| Crystal | Symmetry | Functional | Result |
|---|---|---|---|
| RuNi | P4/mmm | SevenNet-l3i5 (machine-learned potential) | unit-cell volume 24.68 Å³; number of formula units Z 1; volume per atom 12.34 Å³ |
| Ru4N | Pm-3m | PBEsol | unit-cell volume 61.28 Å³; number of formula units Z 1 |